DFT results

HSE gives cubic Cd15MnO16 (space group Im-3m) a unit-cell volume (Z = 2) of 825.6 Å³.

SevenNet-0 (machine-learned potential) predicts that hexagonal VTaCN (space group P-6m2) has a unit-cell volume of 46.41 Å³, a number of formula units Z of 1 and a volume per atom of 11.60 Å³.

r²SCAN+SOC gives BaAl2C2 (space group P-3m1) a unit-cell volume of 76.39 Å³ and a number of atoms in the cell of 5.

r²SCAN predicts that tetragonal Cs2Cu2ZrS4 (space group P42/mcm) has a unit-cell volume (Z = 2) of 470.2 Å³.